First-principles data

Q: What does SevenNet-0 (machine-learned potential) give for RuPtCoNi5 (No. 123)?
A: The lowest zone-centre optic mode frequency (negative when imaginary) is 91.14 cm-1.

Task: estimate the r2SCAN result for La7Y3 (Immm).
Answer: V/N 37.0 Å^3/atom

Task: estimate the PBEsol result for LaInOTe2 (No. 39) (remark: doubtful: the gap is so narrow that the bands may be inverted).
Answer: directionally averaged hole effective mass (harmonic mean) 0.338 m0

Q: What does r²SCAN shifted to the HSE06 gap give for Sr2MgWO6 (C2/m)?
A: The long-wavelength refractive index is 2.04, the electronic contribution to the dielectric constant is 4.17, the optical constant n at 589 nm is 2.10, the static electronic birefringence is 0.008, the birefringence at 589 nm is 0.008 and the reciprocal dispersive power is 27.